{"formula": "ScNb4GaSi3", "sg": "P-1", "xc": "PBEsol, at 300 K with vibrations", "volume at 300 K with vibrations by PBEsol [Å³ per atom]": 16.31}
{"formula": "triclinic HgVO3", "sg": "P-1", "xc": "r2SCAN+D4", "net magnetic moment [μB/atom]": 0.0}
{"formula": "ScHfFe4", "sg": "F-43m", "case": "+3% biaxial strain in the (110) plane, other dimensions held", "xc": "GGA-PBEsol", "mean distance to the nearest neighbour [Å]": 2.588, "shortest distance from Sc to its first shell of neighbours [Å]": 2.864, "longest distance from Sc to its first shell of neighbours [Å]": 3.047}
{"formula": "tetragonal barium dioxide", "sg": "I4/mmm", "case": "(001) biaxial strain, ε = +1.2%", "xc": "SevenNet-0 (machine-learned potential)", "lowest optical phonon at the zone centre (negative if imaginary) [cm⁻¹]": 142.5}
{"formula": "tetragonal LAH", "sg": "P-42c", "xc": "r²SCAN", "bulk modulus [GPa]": 6}
{"formula": "trigonal magnesium germanium nitride", "sg": "P3m1", "case": "(0001) biaxial strain, ε = +3%", "xc": "GGA-PBEsol", "shear modulus (Hill average) [GPa]": 66.47, "Young's modulus (Hill average) [GPa]": 166.6, "elastic constant C11 [GPa]": 202.1, "elastic constant C12 [GPa]": 72.12, "elastic constant C13 [GPa]": 58.74, "elastic constant C33 [GPa]": 230.9}
{"formula": "tetragonal AgAl2", "sg": "I4/mmm", "case": "wavelength: 4000, thickness: 10", "xc": "GGA-PBEsol", "yellowness b*": -2, "chroma C*": 3, "share of sunlight that a flat surface absorbs [%]": 15, "transmittance of daylight through a film 10 nm thick [%]": 14, "width of the hyperbolic range of photon energy [eV]": 0.00, "contrast of the reflectance between polarisations at 4000 nm [points]": 0}
{"formula": "InGaSe2", "sg": "Cm", "xc": "rev-vdW-DF2", "net magnetic moment [μB/atom]": 0.0}